* Mn2Ir3Al2 (I4/mmm, No. 139): DFT-r2SCAN total magnetic moment 0.00 μB per formula unit